Computed values

[rVV10] C6H2Cl2N2O in P212121: cell volume = 674.4 Å³, number of formula units Z = 4
[DFT-PBE] CaNb2O4 in Pnnm: cell volume V (Z = 2) = 178.6 Å³
[r²SCAN+rVV10] AuZn2GaPo4 in I-4: cell volume (Z = 2) = 511.8 Å³
[MACE-MPA-0 (machine-learned potential)] Cu₂SiS₂Te in Imm2: unit cell volume (Z = 2) = 249.1 Å³
[DFT-PBE] BiGa₄AlN₆ (bismuth gallium aluminum nitride) in P3m1: volume of the unit cell (Z = 1) = 154.2 Å³
[DFT-PBEsol] PdIn8 in I4/mmm: unit cell volume (Z = 2) = 427.5 Å³
[r²SCAN+D3(BJ)] iodine monofluoride (IF) in Cmcm: unit-cell volume = 230.9 Å³, number of formula units Z = 4, volume per atom = 28.87 Å³
[LAK] Th4N2Bi2SO in C222: unit cell volume = 490.1 Å³, number of formula units Z = 2
[DFT-r2SCAN] Cu-Ir-Ni-Al compound CuIrNi₂Al₄ in Pmm2: volume of the unit cell = 99.97 Å³, number of atoms in the cell = 8
[SevenNet-0 (machine-learned potential)] Ti-Ta-Co compound TiTaCo₂ in P4/mmm: unit-cell volume = 54.60 Å³, number of atoms in the cell = 4
[r²SCAN+rVV10] C13H15N3O2 in P21/m: conventional cell volume = 568.3 Å³, number of formula units Z = 2, volume per atom = 8.610 Å³
[SevenNet-0+D3(BJ) (machine-learned potential)] PbAl2ZrO6 in R32: unit cell volume (hexagonal axes) = 314.1 Å³, number of atoms in the cell = 30
[PET-OMat-S (machine-learned potential)] HgMg2Se3 in P-3m1: conventional cell volume (6 atoms) = 134.0 Å³, volume per atom = 22.34 Å³
[DFT-r2SCAN] Lu2ZrWO8 in I-42m: cell volume V = 284.4 Å³, number of atoms in the cell = 24
[DFT (LDA)] stannite Cu₂HgSiTe₄ in I4̄2m: cell volume V = 424.5 Å³, number of formula units Z = 2, volume per atom = 26.53 Å³
[DFT-PBE] Nb-Ta compound NbTa₂ in P3̄m1: unit cell volume (Z = 1) = 54.73 Å³